Calculated properties

formula, space group, case, functional, remark, result
AcPdTeO6, P-31c, -, r2SCAN, -, electron effective mass 3.90 mₑ
La2PtAs, Cmcm, -, r2SCAN+rVV10, -, elastic tensor component C11 127 GPa; elastic tensor component C12 45.6 GPa; elastic tensor component C13 72.8 GPa; elastic tensor component C22 109 GPa; elastic tensor component C23 59.1 GPa; elastic tensor component C33 119 GPa
CrCo₂, "Cmcm, #63", -, r2SCAN, "metallic, and in good metals electrons carry most of the heat", B/G 1.48; longitudinal sound velocity 5.65 km/s; transverse acoustic velocity 3.37 km/s; average sound velocity 3.73 km/s; Debye temperature TD 498 K; theoretical minimum κL 1.4 W/(m·K)
Y2ZnAl2, Immm, -, r2SCAN, -, site-projected magnetic moment of Y 0.20 μB
Ca₃MgIn₃, "C2/m, #12", -, r2SCAN, -, principal component of the electric field gradient at the magnesium site 0.75 ×10²¹ V/m²; Mg quadrupolar asymmetry parameter ηQ 0.89; magnitude of the Mg quadrupole coupling constant 3.59 MHz; highest-frequency Mg NQR line 0.967 MHz
CaZnUO5, P-1, -, r2SCAN+rVV10, -, enthalpy of formation -2.96 eV per atom
Ti₂Al, "P6̄2m, #189", -, PBEsol, -, mean density of states in a window of roughly ±0.4 eV centred on EF 0.877 states/eV per atom
fcc Cs(100) surface, -, "terminated by a half-occupied layer of Cs, with Cs beneath", r2SCAN, -, surface energy 0.10 J/m^2
Hg4Zn2S3Se3, P3m1, -1.5% biaxial strain in the (0001) plane, LDA, -, elastic strain energy 3.092 meV per atom; average in-plane stress (tensile positive) -1.363 GPa
Ba₂TaMoO₆, "P4/mmm, #123", -, r2SCAN, -, modulus of rigidity 106 GPa; Young's modulus E 264 GPa
MnCoPt₂Ni₂, "P2/m, #10", -, r2SCAN+rVV10, -, mean density of states in a window of roughly ±0.2 eV centred on EF 0.653 states/eV per atom; spin polarization around the Fermi energy -44.48 %; maximum spin magnetic moment on a single atom 3.811 μB
TaHf₇N₄, "P3m1, #156", biaxially strained by +0.8% in the (0001) plane, r2SCAN+rVV10+SOC, -, mean density of states in a window of roughly ±0.4 eV centred on EF 0.520 states/eV per atom
ordered GeSe₀.₂₅S₀.₇₅, "P1̄, #2", holes, r2SCAN + spin-orbit coupling, "The undoped crystal's own electrons and holes change the coefficient by 10 μV/K or more up to 10¹⁸ per cm³ at 900 K, and the second set's often at heavier doping and lower temperature too. Those values hang on the gap, and on giving electrons and holes the same relaxation time. r2SCAN usually makes a gap too narrow. HSE06 gives these bands a gap of 1.60 eV", (S²σ/τ)_max at room temperature 11 ×10¹⁰ W/(m K² s); (S²σ/τ)_max at T = 600 K 30 ×10¹⁰ W/(m K² s); (S²σ/τ)_max at T = 900 K 47 ×10¹⁰ W/(m K² s)
LaSbTe3, P2/m, -, r2SCAN+rVV10, -, enthalpy of formation -1.00 eV per atom
MoFe₂Ni, "P4/mmm, #123", -, r2SCAN, -, elastic tensor component C11 265 GPa; elastic tensor component C12 231 GPa; elastic tensor component C13 150 GPa; elastic tensor component C33 238 GPa; elastic tensor component C44 153 GPa; elastic tensor component C66 184 GPa
LiNi₈Ga₃O₁₆, "C2, #5", -, r2SCAN, -, net magnetization 0.07 μB per atom
Ti₃Ta₂N₄, "C2/m, #12", external pressure of 4 GPa, r2SCAN+SOC, -, mean density of states in a window of roughly ±0.2 eV centred on EF 0.387 states/eV per atom
Sc3Hf5P8, R-3m, -, r2SCAN, -, (ρλ)_max (worst transport axis) 14.8 ×10⁻¹⁶ Ω m²
C34H26F2N10O4Pd, P-1, -, r2SCAN+rVV10, -, calculated direct band gap 1.49 eV
Nb₄Rh, "Fmmm, #69", -, r2SCAN, -, imaginary part of the interband dielectric function at 3 eV 19; imaginary part of the interband dielectric function at 5 eV 15
Cs₃TeO₄F, "P4̄3m, #215", -, HSE06+BSE, -, binding energy of the first direct exciton 2.637 eV; lowest dipole-allowed exciton energy 3.562 eV
La₂Pt₄GeAs₃, "P4̄m2, #115", -, r2SCAN, -, per-atom electron population of the occupied As(4p) states 3.5; occupied As 4p band center relative to the Fermi level -4.53 eV
ZnCN₂, "R3̄m, #166", -, RPA@r2SCAN, -, enthalpy of formation -0.01 eV per atom
RbLi2Cd2F7, I4/mmm, -, r2SCAN, -, calculated direct band gap 5.63 eV
Ca3GeN3, R-3, "(0001) surface, ending in 3 Ca over GeN3, from the bulk band edges", HSE06, -, surface ionization energy 2.46 eV
AgCrMo₂O₈, "P3̄m1, #164", -, r2SCAN+U, has imaginary modes; without LO-TO splitting, highest-frequency Γ mode without LO–TO splitting 974 1/cm
NbMoTe₄, "Pmn2₁, #31", -, HSE06, -, calculated bandgap energy 0.00 eV
BaMn2Si2O7, C2/c, -, r2SCAN+U, -, elastic tensor component C46 -1.0 GPa
KPu₂Cl₆, "P3̄1m, #162", -, HSE06, -, calculated bandgap energy 0.22 eV
Ag₂S, "Cmcm, #63", electrons, r2SCAN + spin-orbit coupling, -, thermoelectric power (TEP) at room temperature with doping of 1e+18 per cubic centimetre -397 μV K⁻¹; thermoelectric power (TEP) at room temperature with doping of 1e+19 per cubic centimetre -205 μV K⁻¹; thermoelectric power (TEP) at room temperature with doping of 1e+20 per cubic centimetre -60 μV K⁻¹; thermoelectric power (TEP) at room temperature with doping of 1e+21 per cubic centimetre -39 μV K⁻¹
P-3m1 BaMg2As2(0001) on P63/mmc SrIn2P2(0001), -, -, r2SCAN+rVV10, -, W_sep 1.07 J/m^2; shortest nearest-neighbour distance across the interface 2.68 Å; interfacial dipole shift -0.924 eV
CdMn₂TiO₆, "R3, #146", -, r2SCAN+U, -, Curie point 135 K; mean-field transition temperature TMF 234 K; Curie-Weiss temperature θCW 207 K; magnon band width 65 meV; magnon stiffness 47 meV Å²; exchange stiffness A 1.4 pJ/m